At the r2SCAN level, SnAg3Y4 in No. 139 shows a shear modulus of 29.4 GPa, a Young's modulus of 77.5 GPa, a Poisson ratio of 0.32, a density of 6.72 g/cm³, a hydrostatic bulk modulus of 71.1 GPa and a universal anisotropy index of 0.22.